Simulation summary

ordered Hf1.5Zr0.5Co (Pmc21); DFT (r2SCAN); volume per atom 18.1 Å3/atom
Ba2Zn3In4Sn (P-4m2); DFT (r2SCAN); average QTAIM charge of Ba 1.23 e; average QTAIM charge of Zn -0.32 e; average QTAIM charge of In -0.27 e; average QTAIM charge of Sn -0.42 e
ThAsSe (P4/nmm); DFT (r2SCAN); reflectance dip wavelength 570 nm; reflectance at the dip 24 %
Y2Mo3O12 (P-421m), interstitial H (H_i), in the growth limit that most favours this defect; r²SCAN with HSE06 band edges (remark: further charges may be stable); formation energy for EF in the middle of the band gap 0.13 eV